Simulation summary

r²SCAN run on TaFe3 [Fm-3m, no. 225] finished: net moment = 5.83 μB/formula unit
r2SCAN+D4 run on Si2H6S [Pnn2, no. 34] finished: net moment = 0.00 μB/formula unit
PBE+D3(BJ) run on W2TaReS8 [P-6m2, no. 187] (remark: another spin order may be lower) finished: net moment = 0.59 μB/formula unit
GGA-PBE run on AgBaYS3 [Cmcm, no. 63] finished: net moment = 0.00 μB/formula unit
HSE run on wolframite-type manganese tungstate finished: net moment = 0.00 μB/formula unit
PBE+U run on Ba4VO6 [R-3c, no. 167] (remark: another spin order may be lower) finished: net moment = 1.00 μB/formula unit
r2SCAN+U+rVV10 run on Mn4NBr5 [I-4] finished: net moment = 0.00 μB/formula unit
GGA-PBE run on CeTa2O6 [C2/m, no. 12] finished: net moment = 0.94 μB/formula unit
rVV10 run on MnGe3S2Se2 [Imm2, no. 44] (remark: another spin order may be lower) finished: net moment = 5.00 μB/formula unit
r2SCAN+rVV10 run on Li3Ba3LaSm2O9 [C222_1, no. 20] (remark: 4f moments left out) finished: net moment = 0.00 μB/formula unit
GGA-PBEsol run on Fe7Pt [Cmmm] (remark: another spin order may be lower) finished: net moment = 16.62 μB/formula unit
GGA-PBEsol run on BaLaAgCl6 [P-6, no. 174] finished: net moment = 0.00 μB/formula unit